DFT results

We ran sX-LDA on ZnCd2HgSe4 (Cm) and found that its energy of mixing from CdHgSe2 and ZnCdSe2 in the Cm structure is 6.214 meV/atom.